At the r2SCAN meta-GGA level, wurtzite BeS (P63mc, no. 186) (under 4 GPa) shows a volumetric strain of -3.774 %.
At the AMSET without the carriers' screening of phonons (r2SCAN's bands fitted to HSE06's, with spin-orbit coupling) level, K2O2Zn (Ibam, no. 72) shows a polar optical phonon (POP) fraction of intrinsic electron scattering at 600 K of 99 %, an AMSET n-type PF_best/PF_worst at 600 K and the optimal doping for the best axis of 1.3, an n-type PF_max at 600 K (AMSET, best axis) of 1.5 μW/(cm K²), an AMSET n-type conductivity at 600 K for n = 10¹⁹ cm⁻³ of 13 S/cm and an electron mobility at n = 10¹⁹ cm⁻³ and 600 K (AMSET) of 8 cm²/Vs.
At the r2SCAN meta-GGA level, LaMn3Si2 (C2/m) shows a V/N of 18.1 A^3/atom.
According to r2SCAN meta-GGA, ordered BeTe0.5Se0.5 (I-42d, no. 122) has a computed band gap of 2.62 eV.
At the r2SCAN meta-GGA level, Sc8Te3 (C2/m, no. 12) shows a net spin moment of 0.02 μB/atom.
According to HSE06 hybrid DFT, B2O5Th (C2/c, no. 15) has a computed smallest valence-to-conduction band separation at the same k-point of 7.02 eV, a computed fundamental gap including spin–orbit effects of 6.85 eV and a computed minimum direct band gap with spin-orbit coupling of 6.85 eV.
According to SevenNet-0+D3(BJ) (machine-learned potential), ClGaSe (P21/m, no. 11) (remark: doubtful: it relaxed to a cell whose proportions differ from the given one's by over 8%) has a formation enthalpy of -0.92 eV atom⁻¹.
At the r2SCAN meta-GGA level, Ga2In3Sr (Immm, no. 71) shows a formation enthalpy of -0.28 eV atom⁻¹.
At the r2SCAN meta-GGA level, Cu3NbSSe3 (R3m, no. 160) shows a frequency of the most intense Raman mode of 265 cm⁻¹, a percentage of the total Raman spectral area in the strongest line of 43, a scattering efficiency of the strongest Raman line of 2400 ×10⁻⁹ per cm per sr, a Raman efficiency (total) of 5500 ×10⁻⁹ per cm per sr and an isotropic average of the electronic dielectric tensor of 6.76.
According to r2SCAN+U, Co3O14Sb4Zn (P63, no. 173) (remark: the magnetic order is undecided) has a maximum local moment m_max of 2.49 Bohr magnetons, a magnetization of 0.00 T and a lowest energy among non-FM spin configurations, referenced to FM of -7 meV per magnetic atom.
At the r2SCAN meta-GGA level, NbNi4Al5 (P4/mmm) shows a reflectivity (450 nm) of 48 %, a reflectivity (550 nm) of 49 %, a reflectivity (633 nm) of 55 % and a reflectivity (650 nm) of 56 %.
According to r2SCAN with HSE06 band edges, the point defect Si_i in spurrite CCa5O11Si2 (in the growth regime where the defect forms most readily) (remark: further charges may be stable) has an E_form at the VBM (q = +4) of -3.98 eV, an E_form at the VBM (q = +1) of 3.90 eV and an E_form at the VBM (q = 0) of 7.53 eV.
According to r2SCAN meta-GGA, BiC2O6Sr (C2/c, no. 15) has a N(E_F) of 0.022 per eV per atom.
At the r2SCAN meta-GGA level, Fe2Pd6V (Fmmm, no. 69) shows an elastic constant C44 of 88.4 GPa, an elastic constant C55 of 88.4 GPa and an elastic constant C66 of 93.6 GPa.
At the r2SCAN meta-GGA level, Ba(O2)F (Cm) shows an average electron effective mass of 3.20 m_0.
According to r2SCAN meta-GGA, Ag12InSn2 (I4/m) has a V/N of 18.4 A^3/atom.
At the r2SCAN+U level, K and U on each other's sites in perovskite KO3U (charge: 0) shows an E_f (close antisite pair) of 4.02 eV.
At the LMBJ level, LaMnO6Sb (P312, no. 149) shows a computed band gap of 3.71 eV.
According to r2SCAN meta-GGA, LiPaSe2 (R-3m, no. 166) has a net spin moment of 0.00 μB/atom.
According to r2SCAN meta-GGA, MoO6Sr3 (P1, no. 1) has a V/N of 14.2 A^3/atom.
At the HSE06 hybrid DFT level, YTiB4 (Immm) shows a computed band gap of 0.00 eV.
According to r2SCAN meta-GGA, GaPt3Rh (Cmcm, no. 63) has a maximum ρλ over the transport axes of 46.8 ×10⁻¹⁶ Ω m².
According to r2SCAN meta-GGA, Zr2IrAl (P21/m) has a DOS at the Fermi level (SOC included) of 0.73 per eV per atom and a cohesive energy E_c including the spin-orbit interaction of 6.05 eV atom⁻¹.
At the r2SCAN+U level, Ba3Fe2TiO9 (P63mc) (at 600 K) shows a single-grain lattice thermal conductivity κ_l (a axis, 100 nm grain) of 1.7 W/mK, a grain-interior phonon thermal conductivity parallel to b at 100 nm grain size of 1.7 W/mK and a lattice contribution to the thermal conductivity along c within one grain of size 100 nm of 2.0 W/mK.
According to r2SCAN+rVV10, Br6SbTl3 (P42/m, no. 84) has a m_h (∥ ab) of 0.71 m_0 and a c-axis hole mass m_h,c of 3.6 m_0.
According to r2SCAN+rVV10, CaCl5CuRb2 (Cmc21, no. 36) has a mean Bader charge on rubidium atoms of 0.86 e, a mean Bader charge on calcium atoms of 1.59 e, a mean Bader charge on copper atoms of 0.61 e and a mean Bader charge on chlorine atoms of -0.78 e.
At the PET-OMAD-S (machine-learned potential) level, ScZn2Zr (Amm2, no. 38) shows a polycrystalline shear modulus in the Voigt-Reuss-Hill approximation of 34.59 GPa, a polycrystalline Young's modulus (Hill) of 91.44 GPa, a ν_VRH of 0.322, a longitudinal sound velocity v_l (polycrystalline) of 4.656 km s⁻¹, a transverse sound velocity v_t of the polycrystalline aggregate of 2.386 km s⁻¹ and a θ_D^el of 302.3 K.
According to r2SCAN meta-GGA, a random alloy of In0.5Dy1.5O3 (Ia-3, no. 206) has an avg. NN spacing (In–O) of 2.22 angstrom and an avg. NN spacing (Dy–O) of 2.28 angstrom.
At the rSCAN level, MgPb3S4 (C2/m, no. 12) ((001) plane strained biaxially by +2%) shows an average electron effective mass of 0.28 m_0.
At the r2SCAN shifted to the HSE06 gap level, BaCuPuS3 (Cmcm, no. 63) shows a computed absorption onset energy minus bandgap of 0.38 eV, an E_onset (direct absorption, α = 10/μm) of 1.91 eV, a 589 nm absorption coefficient due to k-conserving transitions of 8.3 per μm and an ideal solar cell efficiency for a 0.5 μm thick absorber with direct absorption only of 23.0 %.
According to r2SCAN meta-GGA, YAu2Zn2 (I4/mmm) has a wavelength of the dip in reflectivity of 500 nm and a reflectance at the dip of 47 %.
According to r2SCAN meta-GGA, La2RuZn2 (C2/m) has a 5d-projected local density of states at the Fermi level per eV per lanthanum atom of 0.85, a 4f-projected local density of states at the Fermi level per eV per lanthanum atom of 0.096, a 4d-projected local density of states at the Fermi level per eV per ruthenium atom of 0.51 and a 3d-projected local density of states at the Fermi level per eV per zinc atom of 0.010.